DFT results

scandium indium nitride ScInN₂ in Pmm2, superlattice period 3 + 3 by r2SCAN → mean distance from Sc to its 4 nearest neighbours 2.114 Å